Calculated properties

Hf2TiO6 in P21/c / DFT-r2SCAN / energy above the lowest-energy combination of other phases: 34 meV/atom